Simulation summary

| crystal | symmetry | theory | remark | result |
|---|---|---|---|---|
| (NO)(PF₆) | P1 | r2SCAN+rVV10 | - | unit cell volume (Z = 1) 102.1 Å³ |
| SnGe4S3Te2 | I4mm | r2SCAN meta-GGA | - | unit cell volume 490.5 Å³; number of atoms in the cell 20 |
| Zr₃TiTa₂Ge₄ | Amm2 | DFT (PBEsol) | - | unit cell volume (20 atoms) 348.0 Å³ |
| Tl2SnS3 | C2/m | r2SCAN meta-GGA | - | unit cell volume 679.0 Å³; number of atoms in the cell 24; volume per atom 28.29 Å³ |
| FeIr2Cd3 | P4/mmm | DFT (PBEsol) | not the ground state | unit cell volume (6 atoms) 95.28 Å³ |
| La₂Hf₂O₇ | Cmc2₁ | SevenNet-l3i5 (machine-learned potential) | - | unit cell volume (Z = 4) 651.7 Å³ |
| ScPd₂B | P6₂22 | r2SCAN meta-GGA | - | unit cell volume (12 atoms) 178.4 Å³ |
| Li₄Ca₃Si₂N₆ | C2/m | r2SCAN meta-GGA | - | unit cell volume (30 atoms) 333.0 Å³ |
| VCoAl2 | P4/mmm | r2SCAN meta-GGA | - | unit cell volume (Z = 1) 50.88 Å³ |
| TaCoGe | P4₂22 | r2SCAN meta-GGA | - | unit cell volume 191.1 Å³; number of atoms in the cell 12; volume per atom 15.93 Å³ |
| RhPdZnAl | P4mm | DFT-LDA | - | unit cell volume 52.47 Å³; number of formula units Z 1 |
| RuPSe | P2₁/c | r2SCAN meta-GGA | - | unit cell volume (12 atoms) 196.9 Å³ |
| Li₂Tl₂PuSe₄ | C2/m | r2SCAN+rVV10 | - | unit cell volume (18 atoms) 457.0 Å³ |
| InAlPAs | Pm | MACE-MPA-0 (machine-learned potential) | - | unit cell volume 198.3 Å³; number of formula units Z 2 |
| BaSr2Zn4 | Immm | r2SCAN meta-GGA | - | unit cell volume 421.5 Å³; number of atoms in the cell 14 |
| MgCu₂Se₂ | P3̄m1 | GAM | - | unit cell volume 97.14 Å³; number of formula units Z 1; volume per atom 19.43 Å³ |